Simulation summary

With DFT-PBE, we obtain for GdPd [Cmcm] a cell volume (Z = 4) of 186.9 Å³ and a volume per atom of 23.36 Å³.
Calculations on Al2GeTe [I-42d] with DFT-r2SCAN yield a cell volume of 428.1 Å³ and a number of atoms in the cell of 16.
With DFT-r2SCAN, we obtain for tetragonal Ti₂CuPd₅ [I4/mmm] a cell volume (16 atoms) of 232.1 Å³.
Calculations on monoclinic magnesium orthostannate [C2/m] with PET-OMat-S+D3(BJ) (machine-learned potential) yield a cell volume of 179.8 Å³ and a number of atoms in the cell of 14.
With PET-OMat-S (machine-learned potential), we obtain for La4NiIn3 [Pmm2] a cell volume of 243.8 Å³ and a number of atoms in the cell of 8.
Calculations on cubic aluminum nitride [F-43m] with DFT (LDA) yield a cell volume of 82.23 Å³ and a number of formula units Z of 4.
Calculations on L12 Pt₃Ga with DFT-PBEsol yield a cell volume of 58.83 Å³ and a number of formula units Z of 1.
With DFT-PBEsol, we obtain for SrNi2Si2 [I4/mmm] a cell volume (10 atoms) of 161.6 Å³.
With SCAN+rVV10, we obtain for tetragonal ErOs₂Si₂ [I4/mmm] a cell volume (10 atoms) of 161.0 Å³.
With BLYP, we obtain for tetragonal copper metaborate [I-42d] a cell volume (Z = 12) of 783.7 Å³ and a volume per atom of 9.330 Å³.
With DFT-r2SCAN, we obtain for orthorhombic CuAg₄ [Immm] a cell volume of 161.8 Å³, a number of atoms in the cell of 10 and a volume per atom of 16.18 Å³.
Calculations on orthorhombic germanium disulfide [Fdd2] with DFT-PBEsol yield a cell volume of 1980 Å³, a number of atoms in the cell of 72 and a volume per atom of 27.49 Å³.
With DFT-r2SCAN, we obtain for KAuSe [P63/mmc] a cell volume (Z = 2) of 163.3 Å³.
With PBEsol+U, we obtain for trigonal Cd₃MgS₂Se₂ [P3m1] a cell volume of 208.1 Å³ and a number of formula units Z of 1.
Calculations on trigonal ordered W₀.₅Mo₀.₅N [P3m1] with PET-OMat-S (machine-learned potential) yield a cell volume (8 atoms) of 81.55 Å³.
Calculations on cubic CrRu₃ [Pm-3m] with DFT-PBEsol yield a cell volume of 51.73 Å³ and a number of formula units Z of 1.
With DFT-PBEsol, we obtain for monoclinic LiAgFeTe₂ [C2/m] (remark: not the ground state) a cell volume (Z = 2) of 251.2 Å³.
With GFN1-xTB (tight binding), we obtain for cubic Al₃GaP₄ [P-43m] a cell volume of 173.5 Å³ and a number of formula units Z of 1.
Calculations on TaRu3 [Pmm2] with MACE-MPA-0 (machine-learned potential) yield a cell volume (4 atoms) of 59.56 Å³.
With r2SCAN+rVV10, we obtain for cubic thallium(I) orthovanadate [I-43m] a cell volume of 296.6 Å³ and a number of formula units Z of 2.
Calculations on hexagonal LaIrP [P6₃/mmc] with SCAN yield a cell volume (Z = 2) of 123.0 Å³ and a volume per atom of 20.51 Å³.
Calculations on InSbY3Al3N8 [Pm] with PET-OMat-S+D3(BJ) (machine-learned potential) yield a cell volume (16 atoms) of 221.6 Å³ and a volume per atom of 13.85 Å³.
Calculations on chalcopyrite magnesium silicon phosphide with optB86b-vdW yield a cell volume of 335.2 Å³ and a number of atoms in the cell of 16.
Calculations on rhombohedral CaMo₄Au₂ [R-3m] with DFT-r2SCAN yield a cell volume (hexagonal axes, Z = 6) of 794.6 Å³.
With DFT-PBEsol, we obtain for triclinic Zn₂SnGePAs₃ [P1] a cell volume of 183.6 Å³ and a number of formula units Z of 1.
With PBEsol+D3(BJ), we obtain for Li9Sb2As [Immm] a cell volume (Z = 2) of 362.0 Å³.
With PBEsol+D3, we obtain for rhombohedral Na₃LuBr₆ [R3] a cell volume (hexagonal axes) of 861.1 Å³, a number of atoms in the cell of 30 and a volume per atom of 28.70 Å³.
Calculations on tetragonal KHg₂GaTe₄ [I-42m] with MACE-MPA-0 (machine-learned potential) yield a cell volume of 592.8 Å³, a number of atoms in the cell of 16 and a volume per atom of 37.05 Å³.
Calculations on cubic In₄Sb₃N [P-43m] with DFT-PBE yield a cell volume of 240.1 Å³, a number of formula units Z of 1 and a volume per atom of 30.02 Å³.
With DFT-r2SCAN, we obtain for orthorhombic ordered MgSnS₀.₅Se₁.₅ [Pmm2] a cell volume (8 atoms) of 189.8 Å³.
With DFT-PBEsol, we obtain for tetragonal In₄NP₂Sb [P-4m2] a cell volume (Z = 1) of 195.2 Å³ and a volume per atom of 24.40 Å³.
With GFN1-xTB (tight binding), we obtain for rhombohedral silver [R-3m] a cell volume (hexagonal axes) of 170.3 Å³ and a number of atoms in the cell of 9.